Simulation summary

r²SCAN+rVV10 gives CdCu2GeSTe3 (No. 8) (at 300 kelvin) an a-axis lattice thermal conductivity of a single 100 nm grain of 2.2 W m⁻¹ K⁻¹, a lattice contribution to the thermal conductivity along b within one grain of size 100 nm of 2.0 W m⁻¹ K⁻¹ and a lattice contribution to the thermal conductivity along c within one grain of size 100 nm of 1.8 W m⁻¹ K⁻¹.
r²SCAN+rVV10 predicts that Al5Sb3Te3 (P2221) has a ΔH_f of -0.4 eV/atom.
DFT (r2SCAN) gives O11Ti6 (No. 12) (remark: the magnetic order is undecided) a largest local moment of 0.35 μ_B, a net magnetization of 0.00 T, a spin polarization ratio at the Fermi energy (absolute value) of 0.00 % and an energetic preference for ferromagnetism over the lowest-lying alternative ordering of -2 meV per magnetic atom.
DFT (r2SCAN) predicts that luzonite-type In0.25Ga0.75N has a shear modulus (VRH average) of 92.12 GPa, an E_Hill of 235.7 GPa, a highest phonon frequency at q = 0 for the cell used in the calculation of 668.3 cm^-1, a GaN–InN mixing energy (F-43m endmembers as reference) of 45.60 meV per atom, a ν_H of 0.279 and a Vickers hardness (empirical model) of 13.91 GPa.
DFT (r2SCAN) predicts that B3F12Sc (No. 176) has a ΔH_f of -3.3 eV/atom.
r²SCAN+rVV10 gives a V_{Te} (q = 0) center in Ba2MnTe3 (No. 62) (Wyckoff 4c, x = 0.19, y = 0.25, z = 0.78, tellurium-rich) an E_form of 4.0 eV.
r²SCAN+SOC predicts that conduction electrons in Be2MgP2 (No. 164) has a 900 K Seebeck coefficient when doped to 1e+18 carriers per cubic centimeter of -547 μV K⁻¹, a 900 K Seebeck coefficient when doped to 1e+19 carriers per cubic centimeter of -358 μV K⁻¹ and a 900 K Seebeck coefficient when doped to 1e+20 carriers per cubic centimeter of -174 μV K⁻¹.
DFT (r2SCAN) gives Ag4F7Rh (No. 12) an electron effective mass of 0.83 m_0.